With HSE06, we obtain for Al_Sb^0 (site 2 of 2) in rhombohedral Al5As3Sb2 [#160] (40-atom simulation cell) a computed gap between the highest occupied and lowest unoccupied levels of 0.000 eV.
Calculations on a neutral B vacancy in LaAl3(BO3)4 [R32] (site 9e at 0.44 0 0.5, B-rich) with r2SCAN yield an energy of formation of 9.31 eV.
With HSE12s, we obtain for the (11-20) facet of rhombohedral Al2In3PSb4 [#160] (6.6-Å-thick slab) a computed energy gap of 0.77 eV.
Calculations on free holes in orthorhombic Cu2S4TaTl [#40] with HSE06+SOC yield a S (300 K, doping 1e+18 cm⁻³) of 612 μV/K, a S (300 K, doping 1e+19 cm⁻³) of 415 μV/K, a S (300 K, doping 1e+20 cm⁻³) of 232 μV/K and a S (300 K, doping 1e+21 cm⁻³) of 87 μV/K.
Calculations on the (001) facet of tetragonal Bi2CuO4 [#130] with r2SCAN yield an adsorption energy of OOH calculated with the r²SCAN functional of 4.10 eV.
Calculations on cubic HgMg3Te4 [#215] with r2SCAN+D3(BJ) yield a volume of 33.5 A^3/atom.
Calculations on F_S in tetragonal BCuHg2S4 [#82] with r2SCAN with HSE06 band edges yield a (1+/1-) transition level above the valence band of 0.83 eV and a (1+/1-) transition level below the conduction band of 0.42 eV.
Calculations on rhombohedral CuO2Pt [#166] with SevenNet-0 (machine-learned potential) (remark: without LO-TO splitting) yield an ω_max(Γ) of 754 1/cm.